First-principles data

Crystal  Symmetry  System  Functional  Remark  Result
MnFeSc2O6  Cm  -  r2SCAN+U  the magnetic order is undecided  largest atomic moment 3.86 μB; magnetisation 0.25 T; lead of parallel spins over the best other order -150 meV per magnetic atom
monoclinic BaSnPbTe₃ (barium tin lead telluride)  C2/m  -  DFT-r2SCAN  -  formation energy -0.92 eV per atom
cubic SrPtP (strontium platinum phosphide)  P2₁3  -  DFT-r2SCAN  -  computed band gap with spin-orbit coupling 0.00 eV
tetragonal MgSiN₂  I-42d  under 15 GPa pressure  DFT-r2SCAN  -  lowest optical phonon at the zone centre (negative if imaginary) 317.1 cm⁻¹; mean electronic relative permittivity 4.089; long-wavelength refractive index (mean over directions) 2.022; birefringence (extraordinary less ordinary index) 0.073
tetragonal MgIn₂GeN₄  I-42m  -  DFT-r2SCAN  without LO-TO splitting  highest zone-center phonon 694 cm⁻¹
tetragonal Cu-Zn-Al compound CuZn₃Al₁₂  P4/mmm  -  DFT-r2SCAN  -  mean Bader basin volume (Cu) 17.2 Å³; mean Bader basin volume (Zn) 17.3 Å³; mean Bader basin volume (Al) 14.8 Å³
hexagonal AgCuGa₂O₄ (silver copper gallium oxide)  P-6m2  substitutional Mg on the Cu site (Mg_Cu), under the most favorable growth conditions for the defect  r2SCAN with HSE06 band edges  -  formation energy with Fermi level at valence band top (charge +1) 1.52 eV; formation energy with Fermi level at valence band top (charge 0) 3.10 eV
Nb3S5Se  P3m1  -  rVV10  -  formation energy -1.10 eV per atom